First-principles data

LiMgCN₅ [P2₁/m]
functional: r2SCAN
theoretical band gap: 3.57 eV

Na₃LaMn₃O₁₅As₃ [P6₃/m]
functional: r2SCAN+U
remark: the magnetic order is undecided
largest atomic moment: 3.34 μB
magnetisation: 0.42 T

Rh₂NaAs₂ [I4/mmm]
functional: r2SCAN
volume: 19.2 Å³/atom

Cu₂Ca₂K₃ [P6̄m2]
functional: r2SCAN
formation energy: -0.02 eV/atom

BiPoI [P3m1]
functional: r2SCAN+rVV10
remark: without LO-TO splitting
highest zone-center phonon: 136 cm-1

PtWS₄ [P2/m], external pressure of 1.5 GPa
functional: r2SCAN+rVV10
theoretical band gap: 0.00 eV

Cl₂·H₂O [P2₁]
functional: r2SCAN+D4
formation energy: -0.68 eV/atom

Ti₂MgB₆ [R3̄m]
functional: PBE
density: 3.85 g/cm³
cohesive energy: 6.20 eV/atom
states at Fermi level: 0.30 per eV per atom